DFT results

formula	symmetry	method	remark	result
monoclinic Ca-Eu-Sn compound CaEuSn4	P2/m	HISS	doubtful: it relaxed to a cell whose proportions differ from the given one's by over 8%	volume of the unit cell (6 atoms) 187.8 Å³
orthorhombic strontium silver scandium selenide SrAgScSe3	Pnma	r2SCAN	-	volume of the unit cell 583.4 Å³; number of atoms in the cell 24